DFT results

LiAlSiTe4 (space group Pm)
functional: r2SCAN+rVV10
cell volume V (7 atoms): 213.0 Å³

Fe2ScSbS5 (space group C2/m, monoclinic)
functional: r2SCAN+rVV10
cell volume V (36 atoms): 680.8 Å³
volume per atom: 18.91 Å³

Sb2Te3 (space group R-3m)
functional: optB88-vdW
cell volume V (hexagonal axes, 15 atoms): 515.7 Å³

BaSn(PO4)2 (space group R-3, rhombohedral)
functional: r2SCAN meta-GGA
cell volume V (hexagonal axes, 36 atoms): 472.3 Å³

RuRh2Zn (space group Cmmm, orthorhombic)
functional: HSE06 hybrid DFT
cell volume V: 107.8 Å³
number of atoms in the cell: 8

Zr6AlAs2 (space group P-62m, hexagonal)
functional: DFT (PBEsol)
cell volume V (9 atoms): 177.9 Å³

Mn4Co4SiGe3 (space group Pm, monoclinic)
functional: PET-OMat-S (machine-learned potential)
cell volume V: 152.2 Å³
number of formula units Z: 1

rubidium manganese bromide (space group P63/mmc, hexagonal)
functional: r2SCAN meta-GGA
remark: not the ground state
cell volume V: 317.7 Å³
number of formula units Z: 2

TiTaSi2 (space group Pmm2, orthorhombic)
functional: DFT (PBEsol)
cell volume V: 59.36 Å³
number of atoms in the cell: 4

SrCuZn2In (space group Imm2)
functional: AM05
cell volume V (10 atoms): 206.5 Å³

Cd5HgSe3Te3 (space group P3m1, trigonal)
functional: PET-MAD-S 1.6+D3(BJ) (machine-learned potential)
cell volume V (12 atoms): 378.4 Å³
volume per atom: 31.53 Å³

ordered In0.5Ga0.5N (space group P3m1, trigonal)
functional: DFT (PBE)
cell volume V (16 atoms): 222.5 Å³

LaIn2 (space group Imma, orthorhombic)
functional: r2SCAN meta-GGA
cell volume V (12 atoms): 341.4 Å³
volume per atom: 28.45 Å³

PoS2 (space group P-3m1, trigonal)
functional: rev-vdW-DF2
cell volume V (3 atoms): 78.21 Å³

In8GaSi (space group P1)
functional: HSE06 hybrid DFT
cell volume V (Z = 1): 250.4 Å³

Sc5MgSi (space group Cm)
functional: r2SCAN meta-GGA
cell volume V: 2226 Å³
number of formula units Z: 14
volume per atom: 22.71 Å³

Y2PSe (space group I41/amd)
functional: r2SCAN meta-GGA
cell volume V: 373.9 Å³
number of atoms in the cell: 16

ZrCuAl (space group Imma, orthorhombic)
functional: EAM (force field)
cell volume V (Z = 4): 197.1 Å³

Ta2Nb5 (space group R-3m)
functional: DFT-LDA
cell volume V (hexagonal axes): 358.6 Å³
number of formula units Z: 3

TiNbSi2 (space group Immm)
functional: PET-MAD-S 1.6 (machine-learned potential)
cell volume V: 120.9 Å³
number of formula units Z: 2

Mg2OsGa3 (space group R-3m, rhombohedral)
functional: DFT (PBEsol)
cell volume V (hexagonal axes, Z = 3): 294.1 Å³

Rb2MgCl2Br2 (space group I4/mmm, tetragonal)
functional: HISS
cell volume V: 430.8 Å³
number of atoms in the cell: 14

SrCu3InTe4 (space group Ama2, orthorhombic)
functional: r2SCAN meta-GGA
cell volume V: 1008 Å³
number of atoms in the cell: 36

LuGaB2O6 (space group R-3, rhombohedral)
functional: r2SCAN meta-GGA
cell volume V (hexagonal axes): 297.4 Å³
number of formula units Z: 3